Computed values

compound & space group & method & result \\
\hline
cadmium zinc sulfide (CdZn$_{3}$S$_{4}$) & I$\bar{4}$2m & HSE06 & unit cell volume 339.0 Å³; number of formula units Z 2; volume per atom 21.19 Å³ \\
AgCu2PO4 & P-1 & r²SCAN+rVV10 & cell volume V (Z = 10) 934.4 Å³ \\
indium chloride (InCl$_{3}$) & C2/m & rev-vdW-DF2 & cell volume V 428.0 Å³; number of formula units Z 4; volume per atom 26.75 Å³ \\
cesium niobium aluminum carbide (Cs$_{3}$NbAl$_{2}$C$_{3}$) & P$\bar{6}$2m & SevenNet-l3i5 (machine-learned potential) & volume of the unit cell 202.9 Å³; number of formula units Z 1 \\
GaAl$_{3}$P$_{2}$As$_{2}$ & Amm2 & r²SCAN & conventional cell volume 345.5 Å³; number of atoms in the cell 16; volume per atom 21.60 Å³ \\
PtAl4Sn & P4/mmm & PBEsol & conventional cell volume 118.0 Å³; number of formula units Z 1; volume per atom 19.67 Å³ \\
lead iodide (PbI$_{2}$) & Pnma & WC & unit cell volume 440.0 Å³; number of atoms in the cell 12; volume per atom 36.67 Å³ \\
In$_{3}$AlN$_{3}$Sb & R3m & MACE-MPA-0 (machine-learned potential) & volume of the conventional unit cell (hexagonal axes, Z = 3) 477.4 Å³; volume per atom 19.89 Å³ \\
W3Cr5 & Cmm2 & PBEsol & unit cell volume (16 atoms) 209.1 Å³ \\
titanium vanadium carbide (Ti$_{2}$VC$_{3}$) & P$\bar{3}$m1 & r²SCAN & cell volume V (Z = 1) 58.08 Å³; volume per atom 9.680 Å³ \\
potassium magnesium cadmium antimonide (KMg$_{2}$Cd$_{2}$Sb$_{3}$) & R$\bar{3}$m & r²SCAN & unit cell volume (hexagonal axes) 737.2 Å³; number of formula units Z 3 \\
HfPdNiGa intermetallic & F$\bar{4}$3m & LDA & unit-cell volume 229.7 Å³; number of formula units Z 4 \\
CsCuSe & Cmcm & HSE06+D3 & unit cell volume 383.2 Å³; number of atoms in the cell 12 \\
Sn3Ge4C & P3m1 & PBEsol & unit cell volume 190.3 Å³; number of atoms in the cell 8 \\
Ni2CuB2 & P-3m1 & r²SCAN & unit cell volume (Z = 1) 46.95 Å³; volume per atom 9.390 Å³ \\
Mo$_{4}$Al$_{3}$ intermetallic & P6/mmm & TM & conventional cell volume (7 atoms) 103.4 Å³ \\